MgIr6 (R-3) was studied in r²SCAN, where its conventional cell volume (hexagonal axes) equals 302.4 Å³, its number of atoms in the cell equals 21 and its volume per atom equals 14.40 Å³.
Within BLYP, Zn4Mg2S3Se3 (P3m1) is found to have a conventional cell volume (Z = 1) of 291.6 Å³.
Within r²SCAN, InZnPdZr (F-43m) is found to have a conventional cell volume (16 atoms) of 284.2 Å³.
BaLi2PH (Cmcm) was studied in r²SCAN, where its conventional cell volume equals 353.6 Å³ and its number of formula units Z equals 4.
cotunnite-type SrH2 (Pnma) was studied in LAK, where its conventional cell volume (12 atoms) equals 182.4 Å³.
Within r²SCAN, WZr (Imma) is found to have a conventional cell volume (Z = 4) of 152.6 Å³ and a volume per atom of 19.07 Å³.
Within r²SCAN, Al2Fe3Si3 (P-1) is found to have a conventional cell volume (16 atoms) of 191.4 Å³ and a volume per atom of 11.96 Å³.
C12H9Br2IN2Zn (P-1) was studied in r²SCAN+rVV10, where its conventional cell volume equals 700.4 Å³ and its number of atoms in the cell equals 54.